Computed values

HfVCo [Imma]
functional: a learned potential, quasi-harmonic to first order, at constant pressure, without any electrons' part, on a structure that the potential relaxed and DFT didn't
constant-pressure heat capacity at room temperature from a machine-learning potential: 70.8 J/(mol K)

ScPd [Pm-3m]
functional: a learned potential, quasi-harmonic to first order, at constant pressure, without any electrons' part, on a structure that the potential relaxed and DFT didn't
constant-pressure heat capacity at room temperature from a machine-learning potential: 48.6 J/(mol K)

Cu6Mn13Ga5Te24 [C222]
functional: a learned potential, quasi-harmonic to first order, at constant pressure, without any electrons' part, on a structure that the potential relaxed and DFT didn't
constant-pressure heat capacity at room temperature from a machine-learning potential: 1157 J/(mol K)

YPtAsO6 [P312]
functional: a learned potential, quasi-harmonic to first order, at constant pressure, without any electrons' part, on a structure that the potential relaxed and DFT didn't
constant-pressure heat capacity at room temperature from a machine-learning potential: 158.4 J/(mol K)

Ba4Mo6O19 [I23]
functional: a learned potential, quasi-harmonic to first order, at constant pressure, without any electrons' part, on a structure that the potential relaxed and DFT didn't
constant-pressure heat capacity at room temperature from a machine-learning potential: 560 J/(mol K)

YWN3 [C2/c]
functional: a learned potential, quasi-harmonic to first order, at constant pressure, without any electrons' part, on a structure that the potential relaxed and DFT didn't
constant-pressure heat capacity at room temperature from a machine-learning potential: 91.5 J/(mol K)

Mo2SbS2 [P2_1/m]
functional: a learned potential, quasi-harmonic to first order, at constant pressure, without any electrons' part, on a structure that the potential relaxed and DFT didn't
constant-pressure heat capacity at room temperature from a machine-learning potential: 110.0 J/(mol K)

ScGe (scandium monogermanide) [Cmcm]
functional: a learned potential, quasi-harmonic to first order, at constant pressure, without any electrons' part, on a structure that the potential relaxed and DFT didn't
constant-pressure heat capacity at room temperature from a machine-learning potential: 47.2 J/(mol K)